First-principles data

Q: What does Boltzmann equation in PET-MAD, on a structure that the potential relaxed and DFT didn't give for Cd$_2$Te$_3$O$_8$ [C2/c, monoclinic] (temperature: 300)?
A: The mean lattice thermal conductivity with one isotope of each element at 300 K by the Boltzmann equation in a learned potential is 1.20 W/(m K), the share of the lattice thermal conductivity that is tunnelling between modes at 300 K by the Boltzmann equation in a learned potential is 28.85 %, the share of the heat-carrying phonons' scattering that is by four-phonon collisions at 300 K by the Boltzmann equation in a learned potential is 17.1 % and the free path beyond which half of the heat is carried at 300 K by the Boltzmann equation in a learned potential is 10.3 nm.